We ran r2SCAN+SOC on Cs₂GaI₄Na (P2/m) and found that its formation enthalpy is -1.40 eV atom⁻¹. When neutral v_Al in AgAlCd₂Se₄ (I4̄2m) (Al-rich growth conditions) is calculated with r2SCAN+rVV10, the formation enthalpy is 4.98 eV. When I₃RbTi (P1) is calculated with r2SCAN+U+rVV10, the magnetic moment is 0.00 μ_B/atom. When AtCl₃Mn₂ (P3̄m1) is calculated with r2SCAN+U+rVV10 shifted to the HSE06 gap, the ordinary refractive index at 589 nm is 2.01 and the real part of the refractive index for E ∥ c at 589 nm is 2.00. We ran r²SCAN on PdRuSc₂ (Fm3̄m) and found that its single-crystal elastic constant C44 is 55.83 GPa, its Hill-averaged Poisson ratio is 0.324, its longitudinal acoustic velocity (polycrystalline average) is 5.439 km/s, its S-wave velocity of the polycrystalline material is 2.778 km/s and its elastic-constant Debye temperature TD is 360.5 K. When F_O in BO₂SeY (Cmc2₁) (site 4a: 0 0.12 0.52) is calculated with r2SCAN with HSE06 band edges, the E_ZPL (hole capture, initial charge 0) is 2.58 eV, the relaxation energy E_rel (hole capture, initial charge 0) is 2.39 eV, the ⟨ħω⟩ (h⁺ capture, initial q = 0) is 79 meV, the S (Huang–Rhys, lower bound) for h⁺ capture at q = 0 is 30.3 and the classical energy barrier for hole capture by multiphonon emission at charge 0 is 0.00 eV. We ran r²SCAN on IrLi (P6̄m2) and found that its formation enthalpy is -0.25 eV atom⁻¹. When Al₃Ge₂NiSc₃ (P6̄2m) is calculated with r²SCAN, the bare intraband plasma frequency ħω_p is 3.23 eV, the lowest of the three principal unscreened plasma energies is 2.66 eV, the energy of the lowest plasmon mode is 16.21 eV, the absorptance averaged over the solar spectrum in the opaque limit is 49 %, the light transmittance τv of a 10 nm layer is 22 % and the width of the hyperbolic frequency range is 0.01 eV. We ran r2SCAN+U on Ag₅Cu₃HO₁₆P₄ (C2/c) and found that its hull distance is 7 meV per atom and its D_calc is 5.35 g/cm3. We ran r²SCAN on Cu₄GeP₃Sr₂ (P4̄m2) and found that its stiffness matrix element C11 is 142 GPa, its stiffness matrix element C12 is 56.5 GPa, its stiffness matrix element C13 is 69.6 GPa, its stiffness matrix element C33 is 142 GPa and its stiffness matrix element C66 is 49.7 GPa. We ran r²SCAN on Sr2MnPt2 (Immm) and found that its electronic density of states N(EF) with SO coupling is 0.51 per eV per atom. We ran r²SCAN on NbGe2 (I4/mmm) and found that its bulk modulus is 152 GPa. We ran TM on CuIrMoW (F222) and found that its density of states within about 0.4 eV of the Fermi energy is 0.926 states/eV per atom. When ScCu3Ga2 (P63/mmc) is calculated with r²SCAN, the bulk modulus is 118 GPa. We ran r²SCAN on Y2Cr4Si3C3 (C2/c) and found that its max. atomic-sphere spin moment ms is 1.52 μB and its altermagnetic stabilisation energy, min E_other − min EAM is -74 meV per magnetic atom. When Al₂GeO₅ (Cmcm) is calculated with GGA-PBEsol (remark: without LO-TO splitting), the top zone-centre optical mode is 892 cm-1. When Ba2Sr2Bi2S (I4/mmm) is calculated with r2SCAN + SOC (remark: The undoped crystal's own electrons and holes change the coefficient by 10 μV/K or more up to 10¹⁸ per cm³ at 600 K and up to 10¹⁹ at 900 K, and the second set's often at heavier doping and lower temperature too. Those values hang on the gap, and on giving electrons and holes the same relaxation time. r2SCAN usually makes a gap too narrow), the intrinsic Saa(300 K) is -287 μV K⁻¹, the intrinsic Saa(600 K) is -118 μV K⁻¹, the intrinsic Saa(900 K) is -86 μV K⁻¹, the Seebeck tensor component Scc at 300 K without doping is 554 μV K⁻¹, the Seebeck tensor component Scc at 600 K without doping is 253 μV K⁻¹ and the Seebeck tensor component Scc at 900 K without doping is 175 μV K⁻¹. When CaLa₂Zn (P4/mmm) ((100) plane strained biaxially by -1.6%) is calculated with GGA-PBEsol, the lowest q = 0 optical phonon frequency ν_opt (minus sign if imaginary) is 75.00 cm-1. When Al₄As₄InSb (Imm2) is calculated with PET-OMAD-S (machine-learned potential), the polycrystalline shear modulus in the Voigt-Reuss-Hill approximation is 30.81 GPa, the Hill Young's modulus EH is 78.96 GPa, the Hill-averaged Poisson ratio is 0.281, the hardness (Vickers, empirical estimate) is 4.652 GPa, the longitudinal acoustic velocity (polycrystalline average) is 4.873 km/s and the S-wave velocity of the polycrystalline material is 2.688 km/s. We ran r²SCAN on Bi₃O₈Os (P1̄) and found that its hull distance is 0.0 meV per atom, its E_coh is 4.36 eV atom⁻¹, its D_calc is 9.53 g/cm3 and its spin-orbit-corrected formation energy per atom is -1.099 eV atom⁻¹. When InMg₂NaSe₄ (Ama2) is calculated with HSE06 (remark: doubtful: it includes the strain energy of another functional's geometry), the energy per atom referenced to the I4̄2m atomic arrangement is 24.34 meV per atom. When AcI₆Na₂Rb (R3) is calculated with r2SCAN+rVV10, the Rb-site Vzz is 1.72 ×10²¹ V/m², the asymmetry parameter of the electric field gradient at Rb is 0.00, the modulus of the rubidium nuclear quadrupole coupling e²Qq/h is 5.54 MHz, the max. NQR freq. (Rb) is 2.77 MHz, the Ac-site Vzz is 2.23 ×10²¹ V/m² and the asymmetry parameter of the electric field gradient at Ac is 0.00. When AgAl₂CuS₄ (I4̄2m) (temperature: 300, mass of: Al, mass: 86.0) is calculated with Boltzmann equation in r2SCAN, with Al's mass set to 86, the orientation-averaged phonon thermal conductivity at 300 K from the Boltzmann transport equation using r²SCAN and a modified mass for one element is 3.13 W/m·K, the lattice thermal conductivity along the most conductive direction at 300 K (BTE, r2SCAN, atomic mass of one element changed) is 3.57 W/m·K, the minimum over directions of the lattice thermal conductivity κl at 300 K from r2SCAN Boltzmann transport with mass substitution on one element is 2.24 W/m·K, the κL,max/κL,min at 300 K (r²SCAN, BTE, mass of one element modified) is 1.60, the direction-averaged κL at 300 K without isotope scattering (r2SCAN phonon BTE, modified atomic mass for one element) is 3.14 W/m·K and the mean relative phonon linewidth at 300 K (BTE, r2SCAN, one element's mass changed) is 2.67 %. When the (213) surface of Be₄Cu₃Pt (I4/mmm) is calculated with r²SCAN, the specific surface energy is 2.01 J/m^2. We ran MACE-MPA-0 (machine-learned potential) on AgMoNi₂ (I4̄m2) and found that its bulk modulus is 180 GPa. When O₆SnTa₂ (C2/c) is calculated with r²SCAN, the first-order pressure coefficient of the electronic gap is -25.8 meV/GPa, the computed bandgap volume deformation potential αV is 3.10 eV, the computed direct band gap deformation potential ∂Eg,dir/∂ln V is 3.27 eV and the inverse volume compressibility is 120 GPa. When N_S in AcFS (P4/nmm) is calculated with DD-RSH-CAM, the (0/-) CTL above the VBM is 2.13 eV and the (0/-) CTL below the CBM is 1.45 eV. We ran r2SCAN with HSE06 band edges on amorphous alumina covered by crystalline OsV, interfacial oxygen 7 nm⁻² (remark: a learned potential made the glass; doubtful) and found that its p-type barrier height is 3.508 eV. When Br₆CdCsPd (C2) is calculated with HSE06, the computed band gap is 1.57 eV. When Ca₂IrNi₄Sb₃ (P4̄m2) is calculated with r²SCAN, the stiffness matrix element C11 is 149 GPa, the stiffness matrix element C12 is 52.5 GPa, the stiffness matrix element C13 is 95.3 GPa, the stiffness matrix element C33 is 157 GPa and the stiffness matrix element C66 is 27.4 GPa. When v_Cd in As₄CdGeIn₂ (I4̄2m) (in the growth environment that most promotes this defect) is calculated with r2SCAN+rVV10 with HSE06 band edges (remark: further charges may be stable), the formation energy at the VBM for charge state +2 is 2.35 eV, the formation energy at the VBM for charge state 0 is 2.32 eV, the formation energy at the VBM for charge state -1 is 2.34 eV and the formation energy at the VBM for charge state -2 is 2.43 eV. When Au₂BaSSe₃Sn (P1) is calculated with HSE06 + SOC, the thermopower S (undoped, best-conducting direction, 600 K) is 382 μV K⁻¹, the thermopower S (undoped, best-conducting direction, 900 K) is 407 μV K⁻¹, the 900 K undoped thermopower along the axis of second-highest σ is 127 μV K⁻¹ and the Seebeck coefficient α without doping (third most conductive axis, T = 900 K) is -332 μV K⁻¹.